We ran r²SCAN on CaMg4Ag (Pmma) and found that its elastic modulus c44 is 30.1 GPa, its elastic modulus c55 is 21.3 GPa and its elastic modulus c66 is 39.5 GPa.
When C4H12Cl3CuN2 (C2/c) is calculated with r2SCAN+rVV10, the electron density-of-states effective mass is 0.86 m₀, the Nc at 300 K is 2e+19 cm⁻³, the energy of the next conduction band above the lowest one is 0.52 eV, the hole effective mass is 34 m₀, the density-of-states mass md* for holes is 22 m₀ and the valence-band effective DOS at 300 K is 2.5e+21 cm⁻³.